DFT results

At the GGA-PBEsol level, LaAg4In2 (I4/mmm) shows a cell volume V of 289.0 Å³ and a number of formula units Z of 2.
At the GGA-PBEsol level, Ti3Co2Al2 (C2/m) shows a volume of the unit cell of 192.3 Å³ and a number of formula units Z of 2.
According to GFN1-xTB (tight binding), Ga4PAs2Sb (I-4) has a unit cell volume of 395.9 Å³, a number of atoms in the cell of 16 and a volume per atom of 24.74 Å³.
At the PET-MAD-S 1.6 (machine-learned potential) level, zinc-blende GaSb (F-43m) shows a volume of the conventional unit cell (Z = 4) of 231.3 Å³ and a volume per atom of 28.92 Å³.
According to r²SCAN+rVV10, Cs2GeCl6 (Fm-3m) has a unit-cell volume of 1045 Å³ and a number of atoms in the cell of 36.
At the PBEsol+D3(BJ) level, Rb2Tl2BrCl5 (I4mm) shows a volume of the conventional unit cell of 669.3 Å³ and a number of formula units Z of 2.
At the optB88-vdW level, β-K3AlF6 shows a unit cell volume of 1520 Å³ and a number of formula units Z of 10.
At the PET-MAD-S 1.6 (machine-learned potential) level, Sr3CdF8 (Pm-3m) shows a unit-cell volume (Z = 1) of 184.3 Å³.
At the MACE-MPA-0 (machine-learned potential) level, NiAuSn4 (P4/mmm) shows a unit-cell volume of 142.3 Å³, a number of atoms in the cell of 6 and a volume per atom of 23.72 Å³.
According to HSE, ZnCdH4F8 (F222) has a cell volume of 539.5 Å³, a number of formula units Z of 4 and a volume per atom of 9.634 Å³.
At the MS0 level, CoPd2Ni (P4/mmm) (remark: doubtful: the cell isn't fully relaxed) shows a cell volume (4 atoms) of 51.78 Å³.
According to GGA-PBE, Na3LiCl4 (Pm-3m) has a unit cell volume of 174.8 Å³, a number of formula units Z of 1 and a volume per atom of 21.85 Å³.
At the SevenNet-0 (machine-learned potential) level, Sn2SiGeO8 (Cmmm) shows a volume of the conventional unit cell of 256.5 Å³, a number of formula units Z of 2 and a volume per atom of 10.69 Å³.
According to r²SCAN+D3(BJ)+SOC, ZnTe (F-43m) has a unit cell volume of 224.5 Å³ and a number of formula units Z of 4.
According to r²SCAN+SOC, Rb2HfCl2I4 (C2/m) has a cell volume (18 atoms) of 695.0 Å³.
According to GGA-PBEsol, Hf6AlSiC4 (P-6m2) has a volume of the unit cell (Z = 1) of 175.4 Å³ and a volume per atom of 14.62 Å³.
According to r²SCAN, KNbTeS (P6_3mc) has a unit cell volume (Z = 2) of 192.3 Å³.
At the r²SCAN level, HfAl2Si (Cmcm) shows a cell volume V of 261.1 Å³ and a number of formula units Z of 4.
At the r²SCAN+rVV10 level, CsSc5Hf2Te12 (P-3) shows a cell volume V of 702.4 Å³ and a number of atoms in the cell of 20.
At the GGA-PBE level, Gd3Bi3O8Cl2 (P4mm) shows a volume of the unit cell (Z = 1) of 281.1 Å³.
According to HSE, SrSiVBiO8 (P3) has a volume of the conventional unit cell (12 atoms) of 162.6 Å³.
According to r²SCAN, Li3CmAs2 (P-3m1) has a unit-cell volume of 108.2 Å³ and a number of atoms in the cell of 6.
According to GGA-PBEsol, InAlO3 (I4/mcm) has a unit cell volume (20 atoms) of 198.4 Å³ and a volume per atom of 9.920 Å³.
At the GGA-PBEsol level, KScSn2O6 (P4/mmm) shows a unit cell volume of 128.0 Å³, a number of formula units Z of 1 and a volume per atom of 12.80 Å³.